Calculated properties

Mg₃CrRh₄ (P4/mmm, no. 123) was studied in DFT (r2SCAN), where its worst-axis ρ_0λ equals 12.6 ×10⁻¹⁶ Ω m².
Within DFT (r2SCAN), HfTa2Fe3 (P4/mmm) is found to have a worst-axis ρ_0λ of 21.9 ×10⁻¹⁶ Ω m² and a degree of spin polarization of the current of 16 %.
HfCu₂Au₂ (R3̄m, no. 166) was studied in DFT (r2SCAN), where its worst-axis ρ_0λ equals 13.4 ×10⁻¹⁶ Ω m².
Within DFT (r2SCAN), TiNbAs (Pmmn, no. 59) is found to have a worst-axis ρ_0λ of 22.5 ×10⁻¹⁶ Ω m².
HfZnIn₂ (P4/mmm, no. 123) was studied in DFT (r2SCAN), where its worst-axis ρ_0λ equals 16.4 ×10⁻¹⁶ Ω m².
BaYSe₂ (R3m, no. 160) was studied in r²SCAN+rVV10, where its worst-axis ρ_0λ equals 34.4 ×10⁻¹⁶ Ω m².
HfNbMo₂ (P4/mmm, no. 123) was studied in DFT (r2SCAN), where its worst-axis ρ_0λ equals 6.14 ×10⁻¹⁶ Ω m².
Ti9In3C2 (P-3m1) was studied in DFT (r2SCAN), where its worst-axis ρ_0λ equals 31.2 ×10⁻¹⁶ Ω m² and its degree of spin polarization of the current equals -48 %.
Cu3GeSe3S (Cm) was studied in DFT (r2SCAN), where its worst-axis ρ_0λ equals 23.3 ×10⁻¹⁶ Ω m².
Mg2Pd8In (C2/m) was studied in DFT (r2SCAN), where its worst-axis ρ_0λ equals 25.1 ×10⁻¹⁶ Ω m².
Within DFT (r2SCAN), Zn₂Al (P3̄m1, no. 164) is found to have a worst-axis ρ_0λ of 8.42 ×10⁻¹⁶ Ω m².
Within DFT (r2SCAN), ZrPdSb (Pnma, no. 62) is found to have a worst-axis ρ_0λ of 39.5 ×10⁻¹⁶ Ω m².
Within DFT (r2SCAN), LaAmO₄ (R3̄m, no. 166) is found to have a worst-axis ρ_0λ of 935 ×10⁻¹⁶ Ω m² and a degree of spin polarization of the current of 100 %.
Mg₃CuAu₁₂ (P4/mmm, no. 123) was studied in DFT (r2SCAN), where its worst-axis ρ_0λ equals 10.9 ×10⁻¹⁶ Ω m².
Within DFT (r2SCAN), V₆ZnGa (Amm2, no. 38) is found to have a worst-axis ρ_0λ of 20.7 ×10⁻¹⁶ Ω m².
Mg₂Pd₉Au (P4/mmm, no. 123) was studied in DFT (r2SCAN), where its worst-axis ρ_0λ equals 11.5 ×10⁻¹⁶ Ω m².
Within r²SCAN+rVV10, Ba2InBi2 (Cmc21) is found to have a worst-axis ρ_0λ of 117 ×10⁻¹⁶ Ω m².
Ca₄PdAg₃ (P4/mmm, no. 123) was studied in DFT (r2SCAN), where its worst-axis ρ_0λ equals 13.9 ×10⁻¹⁶ Ω m².
Pd₂AuO₄ (I4₁/a, no. 88) was studied in DFT (r2SCAN), where its worst-axis ρ_0λ equals 901 ×10⁻¹⁶ Ω m².
Sc₄MgCu₂Ag (R3̄m, no. 166) was studied in DFT (r2SCAN), where its worst-axis ρ_0λ equals 14.7 ×10⁻¹⁶ Ω m².
Within DFT (r2SCAN), FeIr₂Al₈ (Immm, no. 71) is found to have a worst-axis ρ_0λ of 50.6 ×10⁻¹⁶ Ω m².
Within DFT (r2SCAN), Mg₁₄ZnBi (Amm2, no. 38) is found to have a worst-axis ρ_0λ of 19.1 ×10⁻¹⁶ Ω m².
TiRhCu (C2/c, no. 15) was studied in DFT (r2SCAN), where its worst-axis ρ_0λ equals 23.5 ×10⁻¹⁶ Ω m².
TiTa₂Ir (P4₂/mmc, no. 131) was studied in DFT (r2SCAN), where its worst-axis ρ_0λ equals 16.1 ×10⁻¹⁶ Ω m².
Within DFT (r2SCAN), Zr₄CN (I4₁md, no. 109) is found to have a worst-axis ρ_0λ of 17.5 ×10⁻¹⁶ Ω m².
Within DFT (r2SCAN), Sc₃AgIn₂ (P4/mmm, no. 123) is found to have a worst-axis ρ_0λ of 41.9 ×10⁻¹⁶ Ω m².
Within DFT (r2SCAN), YAuZn (P-62m) is found to have a worst-axis ρ_0λ of 24.0 ×10⁻¹⁶ Ω m².
Within DFT (r2SCAN), Sc₃SnSe₂ (Immm, no. 71) is found to have a worst-axis ρ_0λ of 22.7 ×10⁻¹⁶ Ω m².
Within DFT (r2SCAN), Ca₈MgRh₂ (C2/m, no. 12) is found to have a worst-axis ρ_0λ of 30.3 ×10⁻¹⁶ Ω m².
Within DFT (r2SCAN), HfTiZn (I4mm) is found to have a worst-axis ρ_0λ of 18.9 ×10⁻¹⁶ Ω m².
Within r²SCAN+rVV10, BaZrAs₂ (R3m, no. 160) is found to have a worst-axis ρ_0λ of 129 ×10⁻¹⁶ Ω m².
Ba₂Rh₄InSn₃ (P4̄m2, no. 115) was studied in DFT (r2SCAN), where its worst-axis ρ_0λ equals 37.0 ×10⁻¹⁶ Ω m².